Simulation summary

Calculations on monoclinic Ba1 La1 O9 Si3 Tl1 (space group Cc) with r²SCAN yield a conventional cell volume (Z = 4) of 974.4 Å³.
With r2SCAN+D3(BJ)-ATM, we obtain for orthorhombic Ge2 N3 Na1 (space group Cmc21) a volume of the unit cell of 290.2 Å³ and a number of atoms in the cell of 24.
Calculations on tetragonal Ag1 Al1 Co2 (space group P4/mmm) with GGA-PBE yield a unit cell volume (Z = 1) of 53.25 Å³.
Calculations on trigonal Ba2 Cl2 Te1 (space group P-3m1) with DFT-LDA yield a unit cell volume (5 atoms) of 169.0 Å³ and a volume per atom of 33.80 Å³.